Calculated properties

crystal & symmetry & theory & density of states within about 0.4 eV of the Fermi level [states/eV per atom] \\
\hline
Co$_2$LaBC & I4mm, tetragonal & r2SCAN+SOC & 0.389 \\